Task: estimate the DFT-r2SCAN result for Pd₂La [Cmcm].
Answer: nearest-neighbour spacing d(Pd–Pd) 2.83 Å and first-neighbor distance r(La–Pd) 2.92 Å

Q: What does r2SCAN+U+rVV10 give for TiGeO₃ [I4/m]?
A: The first-neighbor distance r(Ti–O) is 1.79 Å and the first-neighbor distance r(Ge–O) is 1.85 Å.

Task: estimate the DFT-r2SCAN result for Ga₂Rh₂La [P4/nmm].
Answer: first-neighbor distance r(Rh–Ga) 2.49 Å and first-neighbor distance r(La–Rh) 3.23 Å

Task: estimate the r2SCAN+U result for UAgLi₂Cl₈ [P-1].
Answer: first-neighbor distance r(Li–Cl) 2.33 Å, first-neighbor distance r(Ag–Cl) 2.44 Å and first-neighbor distance r(U–Cl) 2.50 Å

Q: What does r2SCAN+rVV10 give for C₁₀H₁₃O₁₁Pr [P-1]?
A: The first-neighbor distance r(H–O) is 0.97 Å, the first-neighbor distance r(H–C) is 1.08 Å, the first-neighbor distance r(C–O) is 1.25 Å, the nearest-neighbour spacing d(C–C) is 1.38 Å and the first-neighbor distance r(Pr–O) is 2.47 Å.

Task: estimate the r2SCAN+rVV10 result for InTl₂Rb₃Cl₆ [C2/m].
Answer: first-neighbor distance r(In–Cl) 3.20 Å, first-neighbor distance r(Tl–Cl) 3.21 Å and first-neighbor distance r(Rb–Cl) 3.24 Å

Task: estimate the DFT-r2SCAN result for AlCu₄Pd₅ [P4/mmm].
Answer: first-neighbor distance r(Pd–Cu) 2.56 Å and first-neighbor distance r(Pd–Al) 2.58 Å

Q: What does DFT-r2SCAN give for CdBaTl₂F₆ [P2₁/c]?
A: The first-neighbor distance r(Cd–F) is 2.23 Å, the first-neighbor distance r(Ba–F) is 2.58 Å and the first-neighbor distance r(Tl–F) is 2.66 Å.

Q: What does r2SCAN+U give for Pu₂CeBa₃O₉ [P-3m1]?
A: The first-neighbor distance r(Pu–O) is 2.21 Å, the first-neighbor distance r(Ce–O) is 2.22 Å and the first-neighbor distance r(Ba–O) is 3.08 Å.

Q: What does DFT-r2SCAN give for Sn₁₁Ca₇Li₅ [Cmcm]?
A: The first-neighbor distance r(Li–Sn) is 2.79 Å, the nearest-neighbour spacing d(Sn–Sn) is 2.83 Å, the first-neighbor distance r(Ca–Sn) is 3.22 Å and the first-neighbor distance r(Li–Ca) is 3.30 Å.

Task: estimate the DFT-r2SCAN result for chalcopyrite-type LiPN₂.
Answer: first-neighbor distance r(P–N) 1.64 Å and first-neighbor distance r(Li–N) 2.09 Å

Q: What does DFT-r2SCAN give for Cu₃Ba₂P₄ [Ibam]?
A: The nearest-neighbour spacing d(P–P) is 2.25 Å, the first-neighbor distance r(Cu–P) is 2.32 Å and the first-neighbor distance r(Ba–P) is 3.19 Å.

Q: What does DFT-r2SCAN give for CdSrCsF₆ [Imma]?
A: The first-neighbor distance r(Cd–F) is 2.07 Å, the first-neighbor distance r(Sr–F) is 2.37 Å and the first-neighbor distance r(Cs–F) is 2.94 Å.

Q: What does DFT-r2SCAN give for PdFe₃P₈ [P2/m]?
A: The first-neighbor distance r(Fe–P) is 2.20 Å, the nearest-neighbour spacing d(P–P) is 2.20 Å and the first-neighbor distance r(Pd–P) is 2.40 Å.

Q: What does r2SCAN+rVV10 give for Sr₂AgTlI₆ [R3]?
A: The first-neighbor distance r(Ag–I) is 3.05 Å, the first-neighbor distance r(Sr–I) is 3.24 Å and the first-neighbor distance r(Tl–I) is 3.34 Å.

Task: estimate the DFT-r2SCAN result for ZrNaKF₆ [P-31c].
Answer: first-neighbor distance r(Zr–F) 2.02 Å, first-neighbor distance r(Na–F) 2.29 Å and first-neighbor distance r(K–F) 2.68 Å

Q: What does DFT-r2SCAN give for PtCo [I4₁/amd]?
A: The nearest-neighbour spacing d(Co–Co) is 2.66 Å and the first-neighbor distance r(Co–Pt) is 2.66 Å.

Q: What does DFT-r2SCAN give for Ga₂AgCa₃ [P4/mmm]?
A: The first-neighbor distance r(Ca–Ga) is 3.14 Å and the first-neighbor distance r(Ca–Ag) is 3.20 Å.

Task: estimate the DFT-r2SCAN result for RhPd2Al2 [Cmmm].
Answer: first-neighbor distance r(Pd–Al) 2.54 Å and first-neighbor distance r(Rh–Al) 2.58 Å

Task: estimate the DFT-r2SCAN result for ZnCoLa₄ [P2₁/m].
Answer: first-neighbor distance r(La–Co) 2.61 Å and first-neighbor distance r(La–Zn) 3.05 Å

Task: estimate the DFT-r2SCAN result for Rh₄NiCa₂Sb₃ [P-4m2].
Answer: first-neighbor distance r(Ni–Rh) 2.54 Å, first-neighbor distance r(Rh–Sb) 2.54 Å and first-neighbor distance r(Ca–Rh) 3.26 Å

Q: What does r2SCAN+rVV10 give for C₄H₁₂CaO₁₀ [P-1]?
A: The first-neighbor distance r(H–O) is 0.98 Å, the first-neighbor distance r(H–C) is 1.10 Å, the first-neighbor distance r(C–O) is 1.25 Å and the first-neighbor distance r(Ca–O) is 2.39 Å.

Q: What does DFT-r2SCAN give for HgLi₂SiO₄ [I-42m]?
A: The first-neighbor distance r(Si–O) is 1.64 Å, the first-neighbor distance r(Li–O) is 1.98 Å and the first-neighbor distance r(Hg–O) is 2.25 Å.

Q: What does DFT-r2SCAN give for PdGeSe [P2₁/c]?
A: The first-neighbor distance r(Ge–Se) is 2.46 Å and the first-neighbor distance r(Pd–Ge) is 2.46 Å.

Q: What does r2SCAN+rVV10 give for BiAuSb [P2₁3]?
A: The first-neighbor distance r(Au–Sb) is 2.77 Å and the first-neighbor distance r(Au–Bi) is 2.88 Å.

Task: estimate the r2SCAN+rVV10 result for C3H8BrNPd [P21/c].
Answer: first-neighbor distance r(N–H) 1.02 Å, first-neighbor distance r(H–C) 1.08 Å, first-neighbor distance r(Pd–C) 2.10 Å and first-neighbor distance r(Pd–Br) 2.52 Å

Task: estimate the DFT-r2SCAN result for InNbO4 [Cmcm].
Answer: first-neighbor distance r(Nb–O) 1.80 Å and first-neighbor distance r(In–O) 2.12 Å

Q: What does DFT-r2SCAN give for PtY₅S₄ [I4/mmm]?
A: The first-neighbor distance r(Y–S) is 2.77 Å and the first-neighbor distance r(Y–Pt) is 2.78 Å.

Task: estimate the r2SCAN+U result for Rb₃CeP₂O₈ [P-3m1].
Answer: first-neighbor distance r(P–O) 1.51 Å, first-neighbor distance r(Ce–O) 2.37 Å and first-neighbor distance r(Rb–O) 2.69 Å

Q: What does r2SCAN+rVV10 give for InY₂RbSe₄ [P-6m2]?
A: The first-neighbor distance r(Y–Se) is 2.87 Å, the first-neighbor distance r(In–Se) is 3.27 Å and the first-neighbor distance r(Rb–Se) is 3.39 Å.

Q: What does DFT-r2SCAN give for Rh2NiAl [P4/mmm]?
A: The first-neighbor distance r(Rh–Al) is 2.55 Å and the first-neighbor distance r(Rh–Ni) is 2.55 Å.

Q: What does DFT-r2SCAN give for NaHSeO4 [P21/c]?
A: The first-neighbor distance r(H–O) is 1.00 Å, the first-neighbor distance r(Se–O) is 1.62 Å and the first-neighbor distance r(Na–O) is 2.36 Å.